Computed values

When trigonal CoFe2Ni3 (P-3m1, #164) is calculated with MEAM (force field), the unit cell volume is 67.86 Å³ and the number of formula units Z is 1.

We ran r²SCAN on hexagonal N3Nb2V (P-62m, #189) and found that its cell volume is 60.66 Å³ and its number of atoms in the cell is 6.

We ran GFN1-xTB (tight binding) on orthorhombic O4Ti2Zn (Cmcm, #63) and found that its unit-cell volume (Z = 4) is 298.5 Å³.

We ran LDA on 1T-HfSe2 (P-3m1) and found that its cell volume V (Z = 1) is 70.22 Å³.

We ran r²SCAN on orthorhombic Gd2S5Sn (Pbam, #55) and found that its unit cell volume is 339.8 Å³, its number of formula units Z is 2 and its volume per atom is 21.24 Å³.

When Ni5Co3Cu3 (Cm) is calculated with MACE-MPA-0 (machine-learned potential), the unit cell volume (22 atoms) is 247.2 Å³.

When zinc-blende silver monobromide is calculated with r²SCAN, the unit cell volume is 243.9 Å³ and the number of atoms in the cell is 8.

When rhombohedral BiInO6SbSc (R3, #146) is calculated with r²SCAN, the volume of the conventional unit cell (hexagonal axes, 30 atoms) is 447.3 Å³.

When K2TeBr4I2 (C2/m) is calculated with r²SCAN, the unit cell volume is 683.4 Å³, the number of atoms in the cell is 18 and the volume per atom is 37.96 Å³.

We ran PET-MAD-S 1.6 (machine-learned potential) on trigonal Mg2N2Sr (P-3m1, #164) and found that its volume of the unit cell (Z = 1) is 72.07 Å³.

We ran r²SCAN on Li2CuAuO4 (P-1) and found that its conventional cell volume (8 atoms) is 85.20 Å³ and its volume per atom is 10.65 Å³.

We ran SevenNet-l3i5 (machine-learned potential) on orthorhombic FeIrSe3 (Cmc21, #36) and found that its conventional cell volume (Z = 4) is 348.4 Å³ and its volume per atom is 17.42 Å³.

We ran LDA on Li2ThGeSe2S2 (P2/m) and found that its unit cell volume (Z = 1) is 167.8 Å³ and its volume per atom is 20.97 Å³.

When Sc6Ru3Pd2 (Immm) is calculated with HSE, the unit-cell volume is 395.7 Å³ and the number of atoms in the cell is 22.

When orthorhombic ordered Si0.125Ge0.875 (Pmm2, #25) is calculated with GGA-PBE, the volume of the conventional unit cell (8 atoms) is 186.7 Å³ and the volume per atom is 23.34 Å³.

We ran r²SCAN on rhombohedral Ca3La2 (R-3m, #166) and found that its unit cell volume (hexagonal axes) is 613.7 Å³ and its number of atoms in the cell is 15.